When MnPt3Fe4 [Pmmm, #47] is calculated with DFT-HSE06 (remark: doubtful: the cell isn't fully relaxed; another spin order may be lower), the total magnetization per formula unit is 18.38 μB.

When Nb2SrBaO6 [Fm-3m, #225] is calculated with DFT-r2SCAN, the magnetic moment is 0.00 μB/formula unit.